Task: estimate the r2SCAN with HSE06 band edges result for a Sc antisite on the Bi site (Sc_Bi) in Bi1 O4 Sc1 [Cmmm].
Answer: double acceptor level (-1/-2) above E_v 1.12 eV and double acceptor level (-1/-2) below E_c 0.63 eV

Task: estimate the DFT-HSE06 result for a Zn antisite on the W site (Zn_W) in N4 W1 Zn3 [Pmn2_1].
Answer: triple donor level (+3/+2) above E_v 0.07 eV, triple donor level (+3/+2) below E_c 3.77 eV, double donor level (+2/+1) above E_v 1.46 eV, double donor level (+2/+1) below E_c 2.38 eV, triple acceptor level (-2/-3) above E_v 2.16 eV and triple acceptor level (-2/-3) below E_c 1.69 eV

Task: estimate the r2SCAN with HSE06 band edges result for a Ge antisite on the Ga site (Ge_Ga) in AGGS (AgGaGeS4) [I-4].
Answer: donor level (+1/0) above E_v 2.16 eV, donor level (+1/0) below E_c 0.91 eV, acceptor level (0/-1) above E_v 2.21 eV and acceptor level (0/-1) below E_c 0.86 eV

Task: estimate the DD-RSH-CAM result for B on Se's site in CuBSe2 [Pna21] (site 4a at 0.11 0.14 0.61) (remark: further charges may be stable).
Answer: double acceptor level (-1/-2) above E_v 2.05 eV, double acceptor level (-1/-2) below E_c 0.82 eV, triple acceptor level (-2/-3) above E_v 2.10 eV and triple acceptor level (-2/-3) below E_c 0.77 eV

Task: estimate the DFT-HSE06 result for C on O's site in amorphous Al2SiO5 (mean over sites) (remark: this method failed its lab check; a learned potential made the glass; HSE06 spreads holes too much in silica).
Answer: double donor level (+2/+1) above E_v 2.66 eV, double donor level (+2/+1) below E_c 3.08 eV, donor level (+1/0) above E_v 2.73 eV, donor level (+1/0) below E_c 3.01 eV, acceptor level (0/-1) above E_v 3.12 eV and acceptor level (0/-1) below E_c 2.62 eV

Task: estimate the DFT-HSE06 result for interstitial H (H_i) in Hf3 O8 Sr2 [C2/m].
Answer: transition level (+1/-1) above E_v 4.31 eV and transition level (+1/-1) below E_c 1.64 eV

Task: estimate the DFT-HSE06 result for a Se monovacancy (V_Se) in Au1 Ba1 La1 Se2 Te1 [Cmcm] (remark: further charges may be stable).
Answer: transition level (+2/0) above E_v 0.43 eV and transition level (+2/0) below E_c 1.33 eV

Task: estimate the DFT-HSE06 result for a Si-on-B substitution (Si_B) in B1 Ba2 F1 N2 [Pnma].
Answer: donor level (+1/0) above E_v 1.21 eV, donor level (+1/0) below E_c 2.48 eV, acceptor level (0/-1) above E_v 1.93 eV, acceptor level (0/-1) below E_c 1.76 eV, double acceptor level (-1/-2) above E_v 3.60 eV and double acceptor level (-1/-2) below E_c 0.10 eV

Task: estimate the DFT-HSE06 result for a vanadium monovacancy (v_V) in Ca1 O8 V2 Zr1 [I-4m2] (at (0, 0, 0.5) on the 2b Wyckoff position).
Answer: triple donor level (+3/+2) above E_v 0.85 eV, triple donor level (+3/+2) below E_c 3.13 eV, double donor level (+2/+1) above E_v 1.52 eV, double donor level (+2/+1) below E_c 2.46 eV, transition level (+1/-2) above E_v 2.55 eV and transition level (+1/-2) below E_c 1.44 eV

Task: estimate the PBE0 result for Ga on Ge's site next to N on O's site in rutile GeO2 [P42/mnm] (remark: Ga_Ge–N_O(+3) has rearranged away from the named sites).
Answer: transition level (+3/-1) above E_v 1.53 eV

Task: estimate the DD-RSH-CAM result for interstitial H in Mg6SeS5 [C2/m].
Answer: transition level (+1/-1) above E_v 3.00 eV and transition level (+1/-1) below E_c 1.13 eV

Task: estimate the r2SCAN with HSE06 band edges result for a Mo antisite on the Ca site (Mo_Ca) in double perovskite Sr2CaMoO6 (remark: further charges may be stable).
Answer: transition level (+4/+3) above E_v 2.87 eV and transition level (+4/+3) below E_c 0.91 eV

Task: estimate the DFT-HSE06 result for a Eu-on-Si substitution (Eu_Si) in a-SiNO (atomic ratio Si:N:O = 40:40:20) (⟨…⟩ over sites) (remark: this method failed its lab check in oxides; a learned potential made the glass).
Answer: double acceptor level (-1/-2) above E_v 3.48 eV and double acceptor level (-1/-2) below E_c 1.21 eV

Q: What does DFT-HSE06 give for interstitial Pt in Li2Pt(IO3)6 [P3] (remark: further charges may be stable)?
A: The donor level (+1/0) above E_v is 2.68 eV and the donor level (+1/0) below E_c is 0.85 eV.

Task: estimate the DFT-HSE06 result for a N-on-Te substitution (N_Te) in Se7 Te1 Zn8 [F-43m].
Answer: acceptor level (0/-1) above E_v 0.10 eV and acceptor level (0/-1) below E_c 2.02 eV

Q: What does DD-RSH-CAM give for an In-on-Cd substitution (In_Cd) in Cd1 Li2 S4 Si1 [Pmn2_1]?
A: The donor level (+1/0) above E_v is 3.50 eV, the donor level (+1/0) below E_c is 1.27 eV, the acceptor level (0/-1) above E_v is 3.52 eV and the acceptor level (0/-1) below E_c is 1.25 eV.

Task: estimate the r2SCAN with HSE06 band edges result for a F-on-O substitution (F_O) in dolomite calcium magnesium carbonate.
Answer: donor level (+1/0) above E_v 3.84 eV, donor level (+1/0) below E_c 3.37 eV, acceptor level (0/-1) above E_v 4.33 eV and acceptor level (0/-1) below E_c 2.88 eV

Q: What does DD-RSH-CAM give for an I-on-Se substitution (I_Se) in Ga2 Se4 Te1 [I4/m] (remark: further charges may be stable)?
A: The donor level (+1/0) above E_v is 1.87 eV and the donor level (+1/0) below E_c is 0.43 eV.

Q: What does DD-RSH-CAM give for interstitial H in KTbS2 [R-3m] (remark: 4f levels left out)?
A: The transition level (+1/-1) above E_v is 2.63 eV and the transition level (+1/-1) below E_c is 1.32 eV.

Q: What does PBE0 give for the Sn–vacancy complex (Sn_Ga–V_In) in IGZO (InGaZnO4) [P2/m] (ordered alloy structure) (remark: Sn_Ga–v_In(-1) can rearrange into a lower defect; Sn_Ga–v_In(-2) can rearrange into a lower defect; Sn_Ga–v_In can rearrange into a lower defect)?
A: The double acceptor level (-1/-2) above E_v is 1.59 eV.

Task: estimate the r2SCAN with HSE06 band edges result for interstitial H (H_i) in beta-trilithium phosphate.
Answer: transition level (+1/-1) above E_v 4.83 eV and transition level (+1/-1) below E_c 3.18 eV

Q: What does r2SCAN with HSE06 band edges give for a native Zn interstitial (Zn_i) in LiNbO3-type zinc metastannate [R3c] (remark: further charges may be stable)?
A: The double donor level (+2/+1) above E_v is 3.09 eV, the double donor level (+2/+1) below E_c is 0.05 eV, the donor level (+1/0) above E_v is 3.13 eV and the donor level (+1/0) below E_c is 0.01 eV.

Q: What does r2SCAN with HSE06 band edges give for a F-on-O substitution (F_O) in β-tin tetraborate (site 2a: 0 0.77 0.34)?
A: The donor level (+1/0) above E_v is 4.15 eV and the donor level (+1/0) below E_c is 0.64 eV.

Task: estimate the r2SCAN with HSE06 band edges result for Cl on S's site in SrAl2S4 [Fddd] (site 32h at 0.0 0.25 0.67).
Answer: transition level (+1/-1) above E_v 3.72 eV, transition level (+1/-1) below E_c 1.09 eV, double acceptor level (-1/-2) above E_v 4.58 eV and double acceptor level (-1/-2) below E_c 0.23 eV

Task: estimate the r2SCAN with HSE06 band edges result for a Pb-on-Bi substitution (Pb_Bi) in Ag1 Bi3 O10 P2 [P1] (site 1a: 0.18 0.59 0.07) (remark: further charges may be stable).
Answer: acceptor level (0/-1) above E_v 1.11 eV and acceptor level (0/-1) below E_c 2.61 eV

Task: estimate the DD-RSH-CAM result for S vacancy in Sc2S3 [P-1] (site 2i at 0.35 0.22 0.38) (remark: further charges may be stable).
Answer: double donor level (+2/+1) above E_v 2.48 eV, double donor level (+2/+1) below E_c 0.16 eV, donor level (+1/0) above E_v 2.60 eV and donor level (+1/0) below E_c 0.04 eV

Task: estimate the DD-RSH-CAM result for interstitial Se in Sr6SeS5 [C2/m].
Answer: transition level (+2/0) above E_v 0.76 eV and transition level (+2/0) below E_c 3.38 eV

Q: What does DFT-HSE06 give for a Tm-on-Sr substitution (Tm_Sr) in strontium hexafluorozirconate (SrZrF6) [Cmme] (remark: further charges may be stable; 4f levels left out)?
A: The donor level (+1/0) above E_v is 7.76 eV and the donor level (+1/0) below E_c is 0.96 eV.

Q: What does r2SCAN+rVV10 with HSE06 band edges give for Sb on In's site in InAlSb2 [R3m]?
A: The double donor level (+2/+1) above E_v is 0.29 eV, the double donor level (+2/+1) below E_c is 0.87 eV, the donor level (+1/0) above E_v is 0.72 eV and the donor level (+1/0) below E_c is 0.44 eV.

Q: What does r2SCAN with HSE06 band edges give for an Al-on-Zn substitution (Al_Zn) in Cu2 O14 Sr9 Zn4 [C2/m] (4i Wyckoff site with reduced coordinates (0.39, 0, 0.8))?
A: The transition level (+1/-1) above E_v is 3.32 eV and the transition level (+1/-1) below E_c is 0.31 eV.

Task: estimate the DFT-HSE06 result for an O monovacancy (V_O) in Cd1 Mg2 O3 [P-3m1] (2d position, fractional coordinates 1/3, 2/3, 0.81) (remark: further charges may be stable).
Answer: double donor level (+2/+1) above E_v 2.00 eV, double donor level (+2/+1) below E_c 1.64 eV, donor level (+1/0) above E_v 2.28 eV and donor level (+1/0) below E_c 1.36 eV

Task: estimate the DFT-HSE06 result for a Ga antisite on the P site (Ga_P) in zinc-blende gallium(III) phosphide [F-43m].
Answer: double acceptor level (-1/-2) above E_v 1.43 eV and double acceptor level (-1/-2) below E_c 0.83 eV